Calculated properties

r2SCAN run on KRhO₂ (R3̄m), Co_Rh center, 1 out of 7 (remark: doubtful: two programs disagree under PBEsol) finished: substitution energy E_sub = -0.4 eV
r2SCAN run on SnS2, sheet finished: reciprocal of the direction-averaged inverse hole effective mass = 0.472 mₑ
r2SCAN+rVV10 run on Ba2In3GaP4 (P3m1) finished: total magnetic moment per atom = 0.0 μB/atom
HSE06 run on Hf2ON2 (P1) finished: calculated energy band gap = 3.4 eV
r2SCAN run on HfZrPd₂Ag₂In₂ (P4̄m2) finished: imaginary dielectric function ε2 (interband only) at 3 eV = 10, imaginary dielectric function ε2 (interband only) at 5 eV = 12
r2SCAN+rVV10 run on LaY₄Te₆ (Cmcm) finished: average La Bader charge = 1.70 e, average Y Bader charge = 1.69 e, average Te Bader charge = -1.41 e
PBEsol run on Ga8PGeAs5Sb (P1), far pair (remark: doubtful: the reference from which the result counts may be unsound) finished: energy change ΔE on forming the pair from isolated defects = -0.161 eV
r2SCAN run on TiV₅Mo₂ (I4/mmm) finished: total magnetic moment per atom = 0.4 μB/atom
r2SCAN run on Ti₂Ni₂Cu₃ (C2/m) finished: V/N = 12 Å³ per atom
r2SCAN run on Sr₂Cu₂GaAlO₇ (Ima2) finished: electron effective mass along the c axis = 2.5 mₑ, b-axis electron effective mass = 2.9 mₑ
r2SCAN run on Co₄Al₃Ge (P4/mmm), biaxially strained by -2% in the (001) plane finished: lowest zone-center optical phonon frequency (negative if imaginary) = 116.4 cm-1
r2SCAN run on YFe₂Co₂ (I4/mmm) finished: magnetization = 1.19 T, electron spin polarisation at εF = -30 %
r2SCAN+rVV10 run on Bi₃SbTe₆ (R3̄m) finished: V/N = 34 Å³ per atom
r2SCAN run on La₂CuScS₅ (Cmc2₁) finished: electron effective mass along the a axis = 1.0 mₑ, electron effective mass along the c axis = 1.1 mₑ, b-axis electron effective mass = 3.8 mₑ
r2SCAN run on TlZnBe₃F₉ (P6̄c2) finished: ΔEf = -3.1 eV per atom
Boltzmann equation in r2SCAN+rVV10 run on CuZn2AlTe4 (I-42m) finished: κL anisotropy (max/min) at 300 K from the r²SCAN phonon BTE = 1.03, lowest principal lattice thermal conductivity at 300 K from the phonon Boltzmann equation with r2SCAN force constants = 12.28 W m-1 K-1, mean phonon Γ/ω (r2SCAN+vdW, 300 K) = 1.0 %, orientation-averaged phonon thermal conductivity at 300 K from r²SCAN Boltzmann transport calculations = 12.52 W m-1 K-1
r2SCAN+U run on α-PbO2-type MnF₂ finished: K/μ = 3.17, longitudinal sound velocity = 5.36 km s⁻¹, transverse sound velocity = 2.52 km s⁻¹, average acoustic velocity = 2.84 km s⁻¹, ΘD = 361 K, amorphous limit of the lattice thermal conductivity = 1.1 W m-1 K-1; vs experiment: MnF2 (rutile, P42/mnm): longitudinal speed of sound = 5.742 km/s (293 K, Hill average of single-crystal constants, pulse ultrasonic), transverse speed of sound = 2.764 km/s (293 K, Hill average of single-crystal constants, pulse ultrasonic), Debye temperature = 402.7 K (300 K, from elastic constants, Hill average of single-crystal constants, pulse ultrasonic)
r2SCAN with spin–orbit coupling run on Ba₂PO₃N (Pnma), free carriers (electrons) finished: S at carrier concentration 1e+18 cm⁻³ and T = 600 K = -686 uV/K, S at carrier concentration 1e+19 cm⁻³ and T = 600 K = -488 uV/K, S at carrier concentration 1e+20 cm⁻³ and T = 600 K = -292 uV/K, S at carrier concentration 1e+21 cm⁻³ and T = 600 K = -114 uV/K
r2SCAN+rVV10 run on C2H7GdO8S (P-1) finished: asymptotic Curie temperature = 0.73 K
PBEsol run on RaPtBr₃Cl₃ (Cm) (remark: doubtful) finished: conduction-band effective mass = 0.44 mₑ
HSE06 run on Mg2ThS4 (Pnma) finished: calculated energy band gap = 1.8 eV
r2SCAN shifted to the HSE06 gap run on SrAgAlF₆ (P3̄1c) finished: photon energy hν at the 1 per micron onset of direct absorption = 6.39 eV, calculated absorption onset relative to the band gap = 1.27 eV, photon energy hν at the 10 per micron onset of direct absorption = 8.48 eV, optical absorption coefficient for vertical transitions at a wavelength of 589 nm = 0.00 per μm, maximum theoretical PV efficiency for a 0.5-micrometer-thick absorber (direct absorption only) = 0.0 %
r2SCAN run on MoN (P63/mmc) finished: density of states within about 0.4 eV of the Fermi energy = 0.390 states/eV per atom
r2SCAN+rVV10 run on melt-quenched amorphous Zr–Ta–Al–O (16.5 at.% Zr, 11 at.% Ta, 4.8 at.% Al and 67.7 at.% O) (remark: a learned potential made the glass) finished: 300 K min. thermal conductivity (Cahill-Pohl) = 0.95 W m-1 K-1, high-temperature limit of the Cahill-Pohl minimum thermal conductivity = 1.1 W m-1 K-1, longitudinal wave velocity = 5.11 km s⁻¹, transverse speed of sound = 2.69 km s⁻¹